[DFT (r2SCAN)] orthorhombic Sc3TiAs4 (Cmmm): magnetic moment = 0.00 μB per formula unit
[DFT (r2SCAN)] trigonal LiMgNiZnGa2 (P3m1): magnetic moment = 0.00 μB/formula unit
[r2SCAN+rVV10] orthorhombic HgCd3Te2Se2 (Pmn21): magnetic moment per formula unit = 0.00 μB
[DFT (r2SCAN)] trigonal Ni6H (P-31m): total magnetization = 3.78 μB per formula unit
[DFT (r2SCAN)] tetragonal K4TcO5 (I4): total spin moment per formula unit = 1.0 μB
[DFT (r2SCAN)] tetragonal LaRe2Ga2C (P4/mmm): total spin moment = 0.00 μB per formula unit
[DFT (r2SCAN)] tetragonal PbY5Te4 (I4/m): net magnetic moment = 0.00 μB/formula unit
[r2SCAN+rVV10] tetragonal NaRh2As2 (I4/mmm): magnetic moment = 0.00 μB/formula unit